formula & space group & method & average interband ε₂ between 800 and 2500 nm \\
\hline
HfNiRuZn & Pmmm, #47 & r2SCAN meta-GGA & 32 \\
Sc2TiSnC & P4/mmm & r2SCAN meta-GGA & 13 \\